Computed values

- SnGe₄C (P3m1): PBE unit cell volume (6 atoms) 135.2 Å³
- PtGeS (Pca2₁): r2SCAN unit cell volume 205.3 Å³, number of formula units Z 4, volume per atom 17.11 Å³
- ordered ScGa₀.₅Al₀.₅ (P4/mmm): r2SCAN unit cell volume 75.60 Å³, number of atoms in the cell 4
- Ba2AlBiO6 (Fm-3m): r2SCAN unit cell volume (40 atoms) 537.7 Å³
- Li₂BaMg (Fm3̄m): r2SCAN unit cell volume 513.1 Å³, number of formula units Z 4
- TaAu (P4/nmm): EAM (force field) (remark: doubtful: it relaxed to a cell whose proportions differ from the given one's by over 8%) unit cell volume (4 atoms) 73.17 Å³
- Y₃Pd₄Al₇ (C2/m): r2SCAN unit cell volume 512.7 Å³, number of formula units Z 2, volume per atom 18.31 Å³
- AgZn₂GaTe₄ (Pm): PBEsol unit cell volume 232.8 Å³, number of formula units Z 1